CaCuScTe2S (Cmcm) by r2SCAN → computed energy band gap 0.50 eV